Calculated properties

[r2SCAN+rVV10] C13H10Cl2O3S (P-1, triclinic): Pugh's ratio B/G = 2.63, P-wave velocity VP = 3.31 km/s, transverse sound velocity = 1.66 km/s, average sound velocity = 1.86 km/s, Debye temperature TD = 250 K, κ_min = 0.75 W m⁻¹ K⁻¹
[PBEsol + spin-orbit coupling] BaAuZn2Ge (I4mm): electrical resistivity at 300 K = 21 μΩ cm